{"compound": "C8H5ClN2O", "space_group": "#14", "method": "r²SCAN+rVV10", "cell volume per atom [Å3/atom]": 10.3}